Simulation summary

TiPdCu in No. 107 was studied in HISS+SOC, where its mean density of states in a window of roughly ±0.2 eV centred on E<sub>F</sub> equals 0.318 states/eV per atom and its Fermi velocity averaged over the Fermi surface equals 5.159 10⁵ m/s. TiN in No. 189 was studied in r2SCAN, where its mean density of states in a window of roughly ±0.2 eV centred on E<sub>F</sub> equals 0.848 states/eV per atom, its direction-averaged ω<sub>p</sub> equals 3.630 eV, its ω<sub>p</sub> (basal plane) equals 2.792 eV, its intraband plasma frequency ω<sub>p</sub> (E ∥ c) equals 4.892 eV, its direction-averaged ρλ equals 9.674 10⁻¹⁶ Ω m² and its basal-plane resistivity scaling figure of merit (ρ<sub>0λ</sub>) equals 15.92 10⁻¹⁶ Ω m². In experiments on TiN (Fm-3m), the plasma energy is 7 eV. A (100)-oriented surface of Au<sub>3</sub>AgIn<sub>5</sub> in No. 119 (9.2 Å thick layer) was studied in vdW-DF3-opt2, where its mean density of states in a window of roughly ±0.2 eV centred on E<sub>F</sub> equals 0.413 states/eV per atom. Within r2SCAN, a (100) thin film of CaCu<sub>9</sub>Cd<sub>2</sub> (~8 Å thick) (remark: doubtful) is found to have a mean density of states in a window of roughly ±0.2 eV centred on E<sub>F</sub> of 0.342 states/eV per atom. Ta<sub>3</sub>MoSi<sub>2</sub>C<sub>2</sub> in No. 156 was studied in PBEsol, where its mean density of states in a window of roughly ±0.2 eV centred on E<sub>F</sub> equals 0.341 states/eV per atom, its arithmetic mean of the Voigt and Reuss shear moduli equals 119.0 GPa, its E<sub>VRH</sub> equals 306.6 GPa, its elastic tensor component C<sub>11</sub> equals 343.4 GPa, its elastic tensor component C<sub>12</sub> equals 163.1 GPa and its elastic tensor component C<sub>13</sub> equals 204.3 GPa. Within BEEF-vdW, LaPd<sub>6</sub>Te<sub>2</sub> in No. 107 is found to have a mean density of states in a window of roughly ±0.2 eV centred on E<sub>F</sub> of 0.489 states/eV per atom. Ir<sub>2</sub>PdAl<sub>3</sub> in No. 123 (keeping the Ir<sub>2</sub>PdGa<sub>3</sub> lattice) was studied in WC, where its mean density of states in a window of roughly ±0.2 eV centred on E<sub>F</sub> equals 0.191 states/eV per atom. Within PBEsol, Mn3P in Cmcm (-2.4% uniaxial strain along [010], other dimensions held) is found to have a mean density of states in a window of roughly ±0.2 eV centred on E<sub>F</sub> of 0.904 states/eV per atom, a spin polarization near the Fermi level of -22.38 %, a largest atomic spin magnetic moment of 1.506 Bohr magnetons and a uniaxial stress σ (positive in tension) of -10.50 GPa. Within SOGGA11, NbZr<sub>3</sub>N<sub>4</sub> in No. 47 is found to have a mean density of states in a window of roughly ±0.2 eV centred on E<sub>F</sub> of 0.353 states/eV per atom. RuCuAl<sub>3</sub> in No. 107 was studied in r2SCAN, where its mean density of states in a window of roughly ±0.2 eV centred on E<sub>F</sub> equals 0.228 states/eV per atom. PuRu in Pm-3m (+1.6% uniaxial strain along [110]) was studied in LDA (remark: doubtful), where its mean density of states in a window of roughly ±0.2 eV centred on E<sub>F</sub> equals 2.555 states/eV per atom, its Fermi velocity averaged over the Fermi surface equals 1.612 10⁵ m/s, its spin polarization near the Fermi level equals 80.41 % and its largest atomic spin magnetic moment equals 4.412 Bohr magnetons. Within SCAN+rVV10, W<sub>4</sub>C<sub>3</sub> in No. 65 (keeping the V<sub>4</sub>C<sub>3</sub> lattice) is found to have a mean density of states in a window of roughly ±0.2 eV centred on E<sub>F</sub> of 0.312 states/eV per atom. Sr<sub>2</sub>Cu in No. 58 (keeping the Sr<sub>2</sub>Au lattice) was studied in PBEsol, where its mean density of states in a window of roughly ±0.2 eV centred on E<sub>F</sub> equals 0.656 states/eV per atom. Within MS0, CaYPt2 in P4/mmm (+0.75% uniaxial strain along [001]) is found to have a mean density of states in a window of roughly ±0.2 eV centred on E<sub>F</sub> of 0.423 states/eV per atom, an energy difference ΔE with respect to the unstrained lattice of 0.407 meV per atom and a uniaxial stress σ (positive in tension) of 0.624 GPa. The (100) surface of Rh3CuGa4 in I4/mmm (10.1 Å film) was studied in PBEsol, where its mean density of states in a window of roughly ±0.2 eV centred on E<sub>F</sub> equals 0.496 states/eV per atom. Within HSE06, TiPtSi in P63mc is found to have a mean density of states in a window of roughly ±0.2 eV centred on E<sub>F</sub> of 0.223 states/eV per atom. Ta<sub>5</sub>AgIn<sub>4</sub> in No. 123 (external pressure of 4 GPa) was studied in r2SCAN, where its mean density of states in a window of roughly ±0.2 eV centred on E<sub>F</sub> equals 0.517 states/eV per atom. Within r2SCAN, Mg6Rh2Pd in P-3m1 is found to have a mean density of states in a window of roughly ±0.2 eV centred on E<sub>F</sub> of 0.260 states/eV per atom. Within rev-vdW-DF2, PdSi in No. 221 is found to have a mean density of states in a window of roughly ±0.2 eV centred on E<sub>F</sub> of 0.368 states/eV per atom, a Fermi velocity averaged over the Fermi surface of 8.806 10⁵ m/s and an energy relative to the Pnma phase of 274.7 meV per atom. TaPt in No. 51 was studied in HSE06 (remark: doubtful: the average over energy may be far from the value at the Fermi level itself, and can even change the other way), where its mean density of states in a window of roughly ±0.2 eV centred on E<sub>F</sub> equals 0.625 states/eV per atom. Within PBEsol, Ag<sub>3</sub>Sn in No. 194 is found to have a mean density of states in a window of roughly ±0.2 eV centred on E<sub>F</sub> of 0.267 states/eV per atom. Within PBEsol, Ti<sub>2</sub>Ta<sub>5</sub> in No. 166 (ε_[11-20] = +2%, uniaxial) is found to have a mean density of states in a window of roughly ±0.2 eV centred on E<sub>F</sub> of 1.651 states/eV per atom, an energy difference ΔE with respect to the unstrained lattice of 3.034 meV per atom and a uniaxial stress σ (positive in tension) of 2.766 GPa. Within r2SCAN+SOC, ordered Hf<sub>0.5</sub>Zr<sub>0.5</sub>AgCuAl in No. 115 is found to have a mean density of states in a window of roughly ±0.2 eV centred on E<sub>F</sub> of 0.325 states/eV per atom. Within r2SCAN+rVV10, TaW<sub>6</sub>Co in No. 123 is found to have a mean density of states in a window of roughly ±0.2 eV centred on E<sub>F</sub> of 0.489 states/eV per atom, a spin polarization near the Fermi level of 9.86 % and a largest atomic spin magnetic moment of 1.782 Bohr magnetons.